Crystal  Space group  Functional  Result
La2H5  I4_1/amd, tetragonal  r2SCAN  E_f -0.7 eV atom⁻¹
Sn3OS2  Cmcm  r²SCAN+rVV10, averaged at 300 K  mean hole effective mass mh* 0.36 m0